DFT results

formula  symmetry  theory  result
Co3Rh intermetallic  Pmmn  r2SCAN  cell volume V 93.04 Å³; number of formula units Z 2
BSe  Fmm2  r2SCAN+rVV10  cell volume V (Z = 8) 264.0 Å³
zinc-blende GaSb  -  r2SCAN  cell volume V (8 atoms) 230.8 Å³
SnGeCO6  P312  revPBE0  cell volume V 80.77 Å³; number of atoms in the cell 9
lutetium scandium tin oxide LuSc2Sn3O6  C2/m  SevenNet-l3i5 (machine-learned potential)  cell volume V (Z = 2) 374.9 Å³
ZrPt intermetallic  Cmcm  r2SCAN-L  cell volume V (Z = 4) 154.6 Å³
Sc3TaZn3 intermetallic  R3m  r2SCAN  cell volume V (hexagonal axes) 400.3 Å³; number of atoms in the cell 21
Sr4Ag2Zn  R-3m  r2SCAN  cell volume V (hexagonal axes) 708.3 Å³; number of atoms in the cell 21